| formula | symmetry | functional | remark | electronic specific heat coefficient [mJ/(mol K²)] |
|---|---|---|---|---|
| HfCo2P2 | P-3m1 | PBEsol+DMFT | - | 13.030 |
| Ni5AuSn6 | R-3 | PBEsol+DMFT | - | 14.08 |
| Co3PtN | P-4m2 | PBEsol+DMFT | not the ground state | 85.10 |
| titanium aluminide (TiAl) | I4_1/amd | PBEsol+DMFT | - | 2.518 |